Cd2HgTe2Se (Cmc2_1, #36), free holes | HSE06 + SOC | largest ratio of power factor to scattering time at 300 K 5.0 ×10¹⁰ W/(m K² s) | largest ratio of power factor to scattering time at 600 K 14 ×10¹⁰ W/(m K² s) | largest ratio of power factor to scattering time at 900 K 24 ×10¹⁰ W/(m K² s)
langasite-type ZrGa5La3O14, free holes | HSE06 + SOC | largest ratio of power factor to scattering time at 300 K 15 ×10¹⁰ W/(m K² s) | largest ratio of power factor to scattering time at 600 K 16 ×10¹⁰ W/(m K² s) | largest ratio of power factor to scattering time at 900 K 16 ×10¹⁰ W/(m K² s)
Sn2As2Te5 (P-3m1, #164), free holes | HSE06 + SOC | largest ratio of power factor to scattering time at 300 K 22 ×10¹⁰ W/(m K² s) | largest ratio of power factor to scattering time at 600 K 37 ×10¹⁰ W/(m K² s) | largest ratio of power factor to scattering time at 900 K 55 ×10¹⁰ W/(m K² s)
NbSbF10 (P-1, #2), free holes | HSE06 + SOC (remark: The holes are so heavy that they may hop rather than move in bands, which the calculation assumes) | largest ratio of power factor to scattering time at 300 K 2.7 ×10¹⁰ W/(m K² s) | largest ratio of power factor to scattering time at 600 K 2.9 ×10¹⁰ W/(m K² s) | largest ratio of power factor to scattering time at 900 K 3.1 ×10¹⁰ W/(m K² s)
CsSH (I4/m), electrons | r2SCAN + SOC | peak relaxation-time-normalized power factor at 300 K with S at least 100 μV K⁻¹ in absolute value 3.9 ×10¹⁰ W/(m K² s) | peak relaxation-time-normalized power factor at 600 K with S at least 100 μV K⁻¹ in absolute value 16 ×10¹⁰ W/(m K² s) | peak relaxation-time-normalized power factor at 900 K with S at least 100 μV K⁻¹ in absolute value 36 ×10¹⁰ W/(m K² s)
scandium dioxide (C2/m, #12), free holes | HSE06 + SOC | largest ratio of power factor to scattering time at 300 K 19 ×10¹⁰ W/(m K² s) | largest ratio of power factor to scattering time at 600 K 45 ×10¹⁰ W/(m K² s) | largest ratio of power factor to scattering time at 900 K 63 ×10¹⁰ W/(m K² s)
HgSnS (P21/m), electrons | HSE06 + SOC | largest ratio of power factor to scattering time at 300 K 14 ×10¹⁰ W/(m K² s) | largest ratio of power factor to scattering time at 600 K 45 ×10¹⁰ W/(m K² s) | largest ratio of power factor to scattering time at 900 K 79 ×10¹⁰ W/(m K² s)
Be2TeSe (P-4m2, #115), free holes | r2SCAN + SOC | peak relaxation-time-normalized power factor at 300 K with S at least 100 μV K⁻¹ in absolute value 4.0 ×10¹⁰ W/(m K² s) | peak relaxation-time-normalized power factor at 600 K with S at least 100 μV K⁻¹ in absolute value 20 ×10¹⁰ W/(m K² s)
CaBi6O20P4 (P-1, #2), free holes | HSE06 + SOC (remark: The holes are so heavy that they may hop rather than move in bands, which the calculation assumes) | largest ratio of power factor to scattering time at 300 K 8.1 ×10¹⁰ W/(m K² s) | largest ratio of power factor to scattering time at 600 K 9.4 ×10¹⁰ W/(m K² s) | largest ratio of power factor to scattering time at 900 K 11 ×10¹⁰ W/(m K² s)
Bi2CaO4 (C2/m, #12), free holes | r2SCAN + SOC | largest ratio of power factor to scattering time at 300 K 15 ×10¹⁰ W/(m K² s) | largest ratio of power factor to scattering time at 600 K 32 ×10¹⁰ W/(m K² s) | largest ratio of power factor to scattering time at 900 K 40 ×10¹⁰ W/(m K² s)
PtPd2ZnO6 (Cmmm, #65), free holes | HSE06 + SOC | largest ratio of power factor to scattering time at 300 K 21 ×10¹⁰ W/(m K² s) | largest ratio of power factor to scattering time at 600 K 44 ×10¹⁰ W/(m K² s) | largest ratio of power factor to scattering time at 900 K 57 ×10¹⁰ W/(m K² s)
ScBaF5 (C2/c, #15), free holes | r2SCAN + SOC (remark: The holes are so heavy that they may hop rather than move in bands, which the calculation assumes) | largest ratio of power factor to scattering time at 300 K 7.2 ×10¹⁰ W/(m K² s) | largest ratio of power factor to scattering time at 600 K 7.9 ×10¹⁰ W/(m K² s) | largest ratio of power factor to scattering time at 900 K 8.6 ×10¹⁰ W/(m K² s)
bromine nitrate (P2_12_12_1, #19), n-type conduction | HSE06 + SOC | peak relaxation-time-normalized power factor at 300 K with S at least 100 μV K⁻¹ in absolute value 33 ×10¹⁰ W/(m K² s)
K3BAs2 (C2/c, #15), n-type conduction | r2SCAN + SOC | largest ratio of power factor to scattering time at 300 K 14 ×10¹⁰ W/(m K² s) | largest ratio of power factor to scattering time at 600 K 34 ×10¹⁰ W/(m K² s) | largest ratio of power factor to scattering time at 900 K 45 ×10¹⁰ W/(m K² s)
K2SiO2N2H4 (P2_1/c, #14), free holes | r2SCAN + SOC (remark: The holes are so heavy that they may hop rather than move in bands, which the calculation assumes) | largest ratio of power factor to scattering time at 300 K 6.0 ×10¹⁰ W/(m K² s) | largest ratio of power factor to scattering time at 600 K 6.3 ×10¹⁰ W/(m K² s) | largest ratio of power factor to scattering time at 900 K 5.9 ×10¹⁰ W/(m K² s)
AgSbTeO6 (P-31c, #163), free holes | HSE06 + SOC | largest ratio of power factor to scattering time at 300 K 49 ×10¹⁰ W/(m K² s) | largest ratio of power factor to scattering time at 600 K 60 ×10¹⁰ W/(m K² s) | largest ratio of power factor to scattering time at 900 K 60 ×10¹⁰ W/(m K² s)
CdK4As2 (R-3m, #166), free holes | r2SCAN + SOC (remark: The undoped crystal's own electrons and holes change the coefficient by 10 μV/K or more up to 10¹⁹ per cm³ at 900 K, and the second set's often at heavier doping and lower temperature too. Those values, of which some even have their sign reversed, hang on the gap, and on giving electrons and holes the same relaxation time. r2SCAN usually makes a gap too narrow. HSE06 gives these bands a gap of 1.28 eV) | largest ratio of power factor to scattering time at 300 K 15 ×10¹⁰ W/(m K² s) | largest ratio of power factor to scattering time at 600 K 15 ×10¹⁰ W/(m K² s) | largest ratio of power factor to scattering time at 900 K 15 ×10¹⁰ W/(m K² s)
YI3 (R-3), holes | HSE06 + SOC | largest ratio of power factor to scattering time at 300 K 6.5 ×10¹⁰ W/(m K² s) | largest ratio of power factor to scattering time at 600 K 18 ×10¹⁰ W/(m K² s) | largest ratio of power factor to scattering time at 900 K 25 ×10¹⁰ W/(m K² s)
lisiguangite (PtCuBiS3), n-type conduction | HSE06 + SOC | largest ratio of power factor to scattering time at 300 K 6.3 ×10¹⁰ W/(m K² s) | largest ratio of power factor to scattering time at 600 K 13 ×10¹⁰ W/(m K² s) | largest ratio of power factor to scattering time at 900 K 19 ×10¹⁰ W/(m K² s)
YKO2 (R-3m, #166), n-type conduction | r2SCAN + SOC | largest ratio of power factor to scattering time at 300 K 12 ×10¹⁰ W/(m K² s) | largest ratio of power factor to scattering time at 600 K 33 ×10¹⁰ W/(m K² s) | largest ratio of power factor to scattering time at 900 K 60 ×10¹⁰ W/(m K² s)
CuRbC2 (P4_2/mmc, #131), n-type conduction | r2SCAN + SOC | largest ratio of power factor to scattering time at 300 K 13 ×10¹⁰ W/(m K² s) | largest ratio of power factor to scattering time at 600 K 32 ×10¹⁰ W/(m K² s) | largest ratio of power factor to scattering time at 900 K 53 ×10¹⁰ W/(m K² s)
BiN2F3 (P2_1/m, #11), n-type conduction | r2SCAN + SOC | largest ratio of power factor to scattering time at 300 K 21 ×10¹⁰ W/(m K² s) | largest ratio of power factor to scattering time at 600 K 33 ×10¹⁰ W/(m K² s) | largest ratio of power factor to scattering time at 900 K 39 ×10¹⁰ W/(m K² s)
zinc-blende CdTe (F-43m), holes | r2SCAN + SOC (remark: The undoped crystal's own electrons and holes change the coefficient by 10 μV/K or more up to 10¹⁸ per cm³ at 900 K, and the second set's often at heavier doping and lower temperature too. Those values hang on the gap, and on giving electrons and holes the same relaxation time. r2SCAN usually makes a gap too narrow. HSE06 gives these bands a gap of 1.28 eV) | peak relaxation-time-normalized power factor at 900 K with S at least 100 μV K⁻¹ in absolute value 33 ×10¹⁰ W/(m K² s)
C4H5ON2I (P-1, #2), free holes | r2SCAN + SOC | largest ratio of power factor to scattering time at 300 K 7.7 ×10¹⁰ W/(m K² s) | largest ratio of power factor to scattering time at 600 K 14 ×10¹⁰ W/(m K² s) | largest ratio of power factor to scattering time at 900 K 16 ×10¹⁰ W/(m K² s)